Calculated properties

cubic TiRhIr₆ [Fm3̄m] was studied in r²SCAN, where its formation energy from the elements equals -0.4 eV/atom.
tetragonal BaPd₂O₃ [I4₁/amd] was studied in r²SCAN, where its ratio of bulk to shear moduli (K/G) equals 3.60, its longitudinal elastic wave velocity (v_l) equals 4.61 km s⁻¹, its transverse elastic wave velocity v_t equals 2.08 km s⁻¹, its mean sound velocity v_m equals 2.34 km s⁻¹, its Debye temperature T_D equals 278 K and its amorphous limit of the lattice thermal conductivity equals 0.78 W m-1 K-1.